Simulation summary

SnWF6 in C2/c; r2SCAN+U; other spins edge below the valence band top: 1.56 eV; other spins edge above the conduction band bottom: 0.97 eV
YCu3O2(SeO3)2Cl in Pmmn; r2SCAN+U; other spins edge below the valence band top: 0.16 eV; other spins edge above the conduction band bottom: 1.41 eV
Ag2MnPuO6 in P-1; r2SCAN+U; other spins edge below the valence band top: 0.34 eV; other spins edge above the conduction band bottom: 1.26 eV
Y3AmS6 in P21/m; DFT-r2SCAN; other spins edge below the valence band top: 0.18 eV; other spins edge above the conduction band bottom: 1.50 eV
RbCeScCl6 in C2/c; r2SCAN+U; other spins edge below the valence band top: 4.61 eV; other spins edge above the conduction band bottom: 0.57 eV
Fe6OF11 in Cm; r2SCAN+U; other spins edge below the valence band top: 0.03 eV; other spins edge above the conduction band bottom: 1.70 eV
CsRb2NpCl6 in P21/c; r2SCAN+U; other spins edge below the valence band top: 2.36 eV; other spins edge above the conduction band bottom: 0.60 eV
PaF4 in P-421c; DFT-r2SCAN; other spins edge below the valence band top: 5.44 eV; other spins edge above the conduction band bottom: 0.66 eV
Ni2CrV3(PO4)6 in P1; r2SCAN+U; other spins edge below the valence band top: 1.76 eV; other spins edge above the conduction band bottom: 0.98 eV
Rb2MgPu3O12 in P-1; r2SCAN+U; other spins edge below the valence band top: 0.41 eV; other spins edge above the conduction band bottom: 0.11 eV
Ti3SeBr4Cl3 in P3; r2SCAN+U+rVV10; other spins edge below the valence band top: 1.08 eV; other spins edge above the conduction band bottom: 0.46 eV
C30H26Co3O16 in P-1; r2SCAN+rVV10; other spins edge below the valence band top: 0.05 eV; other spins edge above the conduction band bottom: 0.01 eV